{"compound": "trigonal Th₂PI₂", "space_group": "P-3m1", "method": "r2SCAN+D4", "volume of the unit cell [Å³]": 167.2, "number of atoms in the cell": 5}
{"compound": "Sc2GaF9", "space_group": "P-3m1", "method": "PET-MAD-S 1.6 (machine-learned potential)", "unit cell volume (12 atoms) [Å³]": 183.9, "volume per atom [Å³]": 15.33}
{"compound": "trigonal TiSn₂S₅Se", "space_group": "P3m1", "method": "HSE06+D3(BJ)", "unit cell volume [Å³]": 188.1, "number of formula units Z": 1}
{"compound": "tetragonal ZnMn₂O₄", "space_group": "I4₁/amd", "method": "rVV10", "conventional cell volume [Å³]": 312.2, "number of formula units Z": 4}
{"compound": "orthorhombic RhNbO₄", "space_group": "Cmmm", "method": "r2SCAN", "cell volume V [Å³]": 133.7, "number of formula units Z": 2}
{"compound": "tetragonal ordered In₀.₅Al₀.₅P", "space_group": "I-42d", "method": "HSEsol", "cell volume [Å³]": 359.0, "number of atoms in the cell": 16}
{"compound": "orthorhombic Mg₅Rh₆Al", "space_group": "Immm", "method": "r2SCAN", "unit cell volume (Z = 2) [Å³]": 346.6}
{"compound": "SiO2", "space_group": "Cc", "method": "MACE-MPA-0 (machine-learned potential)", "unit cell volume [Å³]": 379.9, "number of formula units Z": 8}
{"compound": "Pb2CaSnTe4", "space_group": "P2/m", "method": "PET-OMat-S (machine-learned potential)", "unit cell volume (8 atoms) [Å³]": 274.3}
{"compound": "triclinic Cu₈HgCd₁₅In₇BS₃₂", "space_group": "P1", "method": "r2SCANh", "cell volume [Å³]": 1450, "number of atoms in the cell": 64, "volume per atom [Å³]": 22.65}
{"compound": "orthorhombic TaW₃Nb₂", "space_group": "Cmm2", "method": "LDA", "conventional cell volume (Z = 2) [Å³]": 194.5, "volume per atom [Å³]": 16.21}
{"compound": "BaIrPb", "space_group": "P4/nmm", "method": "SOGGA", "conventional cell volume (Z = 2) [Å³]": 167.3}
{"compound": "orthorhombic W₄MoC₅", "space_group": "Amm2", "method": "PET-OMAD-S (machine-learned potential)", "unit cell volume [Å³]": 205.8, "number of formula units Z": 2}
{"compound": "SrCaHf2O6", "space_group": "R3", "method": "r2SCAN", "conventional cell volume (hexagonal axes) [Å³]": 401.4, "number of atoms in the cell": 30}
{"compound": "tetragonal Mg₃Cu₄Al", "space_group": "P4/mmm", "method": "r2SCAN+D3(BJ)-ATM+SOC", "unit cell volume [Å³]": 114.4, "number of atoms in the cell": 8, "volume per atom [Å³]": 14.31}
{"compound": "SnPdTe3S", "space_group": "Cm", "method": "HSE06+D3(BJ)", "remark": "doubtful", "volume of the unit cell [Å³]": 284.1, "number of formula units Z": 2, "volume per atom [Å³]": 23.68}